crystal, symmetry, method, result
Ba2Au5Ge, Imm2, r²SCAN, energy above hull 80 meV/atom; cohesive energy 3.72 eV/atom; states at Fermi level 0.34 per eV per atom; unenhanced Sommerfeld coefficient 6.32 mJ/(mol K²); density 10.06 g/cm³; formation energy with spin-orbit coupling -0.585 eV/atom
Ga2InMgBa, I-4m2, r²SCAN, energy above hull 0.0 meV/atom; cohesive energy 2.86 eV/atom; states at Fermi level 0.33 per eV per atom; unenhanced Sommerfeld coefficient 3.90 mJ/(mol K²); density 5.44 g/cm³